First-principles data

Bi2LiK5 (P63/mmc); r2SCAN+rVV10; calculated minimum direct band gap with spin-orbit coupling: 0.06 eV
Tl6BrCl5 (C2/m); r2SCAN+rVV10; calculated minimum direct band gap with spin-orbit coupling: 2.23 eV
KCs3Te2O8 (P-3m1); r²SCAN; calculated minimum direct band gap with spin-orbit coupling: 3.73 eV
SnAgNaSe3 (P21/m); r2SCAN+rVV10; calculated minimum direct band gap with spin-orbit coupling: 0.17 eV
Rb2Pb2Si2O7 (P-3m1); r²SCAN; calculated minimum direct band gap with spin-orbit coupling: 3.73 eV
ScNa3Sb2Se6 (C2/m); r2SCAN+rVV10; calculated minimum direct band gap with spin-orbit coupling: 1.66 eV
Sn2CaSe3 (Immm); r2SCAN+rVV10; calculated minimum direct band gap with spin-orbit coupling: 0.63 eV
Sr3NaSbO6 (R-3c); r²SCAN; calculated minimum direct band gap with spin-orbit coupling: 4.02 eV
PbLi2GeCl6 (R3); r2SCAN+rVV10; calculated minimum direct band gap with spin-orbit coupling: 3.59 eV
Tl4Ta2S11 (P-1); r2SCAN+rVV10; calculated minimum direct band gap with spin-orbit coupling: 1.60 eV
LaC2IO6 (C2/c); r²SCAN; calculated minimum direct band gap with spin-orbit coupling: 3.25 eV
Pb3Xe11F58P6 (C2/m); r2SCAN+rVV10; calculated minimum direct band gap with spin-orbit coupling: 3.19 eV
PaBaCsS4 (I4mm); r2SCAN+rVV10; calculated minimum direct band gap with spin-orbit coupling: 1.53 eV
C4H14Cl4N2Sn (P21/c); r2SCAN+rVV10; calculated minimum direct band gap with spin-orbit coupling: 4.16 eV
RbTlCu2Br4 (I222); r2SCAN+rVV10; calculated minimum direct band gap with spin-orbit coupling: 2.25 eV
PbAsF7 (P-1); r2SCAN+rVV10; calculated minimum direct band gap with spin-orbit coupling: 4.91 eV
TiBi2O5 (C2/c); r²SCAN; calculated minimum direct band gap with spin-orbit coupling: 2.96 eV
InPbRbBr6 (P-31c); r2SCAN+rVV10; calculated minimum direct band gap with spin-orbit coupling: 3.17 eV
TlCuB2F8 (R-3); r²SCAN; calculated minimum direct band gap with spin-orbit coupling: 1.46 eV
AuCs3HF (P21/m); r2SCAN+rVV10; calculated minimum direct band gap with spin-orbit coupling: 2.51 eV
RaXe5F22As2 (Fmmm); r²SCAN; calculated minimum direct band gap with spin-orbit coupling: 3.38 eV
beta-LiUO6As (P-1); r²SCAN; calculated minimum direct band gap with spin-orbit coupling: 2.45 eV
C6H16Cl4N4Pt (P21/c); r2SCAN+rVV10; calculated minimum direct band gap with spin-orbit coupling: 2.07 eV
HgSe2·2NH3 (P-1); r2SCAN+rVV10; calculated minimum direct band gap with spin-orbit coupling: 1.33 eV